Calculated properties

Formula; Space group; Theory; Remark; Result
Ac2 Cs3 Pr1 Se6; C2/m, No. 12; r²SCAN+rVV10; 4f levels left out; "E_above_hull 4 meV atom⁻¹; ρ_calc 5.48 g/cm3; E_form (SOC) -2.061 eV atom⁻¹"
C3H8CoN2O6; P212121; r²SCAN+U+rVV10; -; "E_above_hull 172 meV atom⁻¹; ρ_calc 1.90 g/cm3"
Cs3Mo4O4(PO4)3; P1; r²SCAN+U; -; "E_above_hull 21 meV atom⁻¹; ρ_calc 3.66 g/cm3"
Eu1 Fe2 O5 Ra1; I4/mmm, No. 139; r²SCAN+U; Two compounds that might be among its lowest competing phases, RaEuFe4O7 (structure by analogy, space group C2, with 13 atoms in its primitive cell) and Ra3Eu4O9 (structure by analogy, space group R3, with 16 atoms in its primitive cell), went uncalculated, so the energy above the hull may be too low; E_above_hull 0.0 meV atom⁻¹
Ba1 H6 Si1; R-3m, No. 166; r²SCAN; -; "E_above_hull 12 meV atom⁻¹; cohesive energy (E_coh) 2.90 eV atom⁻¹; ρ_calc 3.31 g/cm3"
Cs2 F12 Sr1 V3; C2/m, No. 12; r²SCAN+U; -; "E_above_hull 11 meV atom⁻¹; ρ_calc 4.06 g/cm3"
La3 Rh2; R-3, No. 148; r²SCAN; -; "E_above_hull 19 meV atom⁻¹; cohesive energy (E_coh) 5.22 eV atom⁻¹; ρ_calc 7.81 g/cm3"
O40 Sb9 V11; P-1, No. 2; r²SCAN+U; -; "E_above_hull 23 meV atom⁻¹; ρ_calc 5.81 g/cm3; E_form (SOC) -2.103 eV atom⁻¹"